* Sr2PtIrN2 (Pmmm): r2SCAN E above hull 0.0 meV/atom, cohesive energy 5.11 eV atom⁻¹, density of states at the Fermi level 0.28 per eV per atom, γ_band 4.02 mJ/(mol K²), density 8.75 g/cm³, formation enthalpy with spin-orbit coupling -0.764 eV atom⁻¹
* Ta2Ge (I4/mcm): PBEsol lowest zone-center optical phonon frequency (negative if imaginary) 76.50 cm^-1, mean coefficient of linear thermal expansion at T = 300 K 6.636 ppm/K, Grüneisen parameter at 300 K 1.780, heat capacity Cp at 300 K 72.60 J/(mol K), standard entropy at 298.15 K 103.89 J/(mol K)
* ordered TiS0.5Se1.5 (Pm), uniaxial strain ∥ [100]: -1.5%: PBEsol+DMFT coefficient of the T-linear term in the electronic heat capacity 1.266 mJ/(mol K²)
* Ca2GaN (P21/m): r2SCAN E above hull 101 meV/atom, cohesive energy 3.67 eV atom⁻¹, density of states at the Fermi level 0.33 per eV per atom, γ_band 3.12 mJ/(mol K²), density 3.09 g/cm³